Computed values

Within DFT-r2SCAN, FeRh5Pt6 (Immm) is found to have a N_3d(E_F) of Fe in states/(eV·Fe atom) of 0.41, a N_4d(E_F) of Rh in states/(eV·Rh atom) of 1.48 and a N_5d(E_F) of Pt in states/(eV·Pt atom) of 0.96.
Within r2SCAN+rVV10, Tl3CrSb2Te6 (C2/m) is found to have a minimum chromium–tellurium bond distance d_min of 2.80 Å, a minimum antimony–tellurium bond distance d_min of 3.06 Å and a minimum thallium–tellurium bond distance d_min of 3.34 Å.
Within r2SCAN+rVV10, C3H6MnN4O4 (Pca21) is found to have an energy above the hull (EAH) of 175 meV per atom, a cohesive energy (E_coh) of 4.59 eV/atom and a calculated density of 2.18 g/cc.
Within DFT-PBEsol, VHfTaC3 (Imm2) is found to have a lowest zone-center optical phonon frequency (negative if imaginary) of 147.6 cm-1.
Ca3Ni2Ga4 (C2/m) was studied in DFT-r2SCAN, where its volume per atom equals 20.2 Å^3/atom.
Ni3Pd (I4/mmm) (ferromagnetic) was studied in DFT-PBEsol, where its N(E) within ~0.4 eV of E_F equals 1.475 states/eV per atom, its spin polarization ratio near the Fermi energy equals -65.78 % and its largest on-site spin moment equals 0.745 Bohr magnetons.
O vacancy in Lu2SiO5 (P21/c) (site 4e at 0.4 0.7 0.5) was studied in DD-RSH-CAM (remark: further charges may be stable), where its (+2/0) CTL above the VBM equals 4.67 eV and its (+2/0) CTL below the CBM equals 3.33 eV.
MgBeTe2 (I-42d) was studied in r2SCAN+rVV10 and r2SCAN (remark: signs depend on the cell's orientation), where its piezoelectric coefficient d14 equals 0.5 pC/N and its piezoelectric coefficient d36 equals 2.8 pC/N.
Hg3ZnS2Te2 (Pmm2) was studied in rSCAN (remark: doubtful: it includes the strain energy of another functional's geometry), where its E_f equals -0.30 eV/atom.
Within DFT-HSE06, Cu2CdTiSTe3 (Cm) is found to have an E_f of -0.54 eV/atom.
a (100)-oriented MgNb2Ir2 surface (P4/mbm) (slab thickness = 11.5 Å) was studied in DFT-HSE06, where its calculated electronic band gap equals 0.00 eV.
Within r2SCAN+U, K2Co(H2P2O7)2·2H2O (P-1) is found to have an electric field gradient V_zz at K of -1.89 ×10²¹ V/m², a K quadrupolar asymmetry parameter η_Q of 0.43, a size of the K NMR quadrupolar coupling C_Q of 2.75 MHz, a highest-frequency K NQR line of 1.42 MHz, an electric field gradient V_zz at Co of 9.57 ×10²¹ V/m² and a Co quadrupolar asymmetry parameter η_Q of 0.59.
Within isotropic Eliashberg theory in r2SCAN, Pd3Te4 (Fd-3m) is found to have a r2SCAN superconducting transition temperature from isotropic Eliashberg theory of 0.4 K. In experiments on Pd1.5Te2 (alloy), the superconducting temperature is 2.21 K.
CdInPTe (R3m) was studied in DFT-r2SCAN, where its elastic tensor component C33 equals 99.90 GPa, its elastic tensor component C44 equals 17.87 GPa, its Poisson's ratio (Hill) equals 0.313, its longitudinal sound speed in the polycrystalline material equals 3.895 km/s, its S-wave velocity of the polycrystalline material equals 2.031 km/s and its elastic-constant Debye temperature T_D equals 217.7 K.
Cs2Mg2AsSb (P4mm) was studied in DFT-HSE06, where its calculated smallest valence-to-conduction band gap at the same k-point equals 1.616 eV.
Within r2SCAN+rVV10, Na2AgSb (Cmcm) is found to have a magnetic moment per atom of 0.00 μ_B/atom.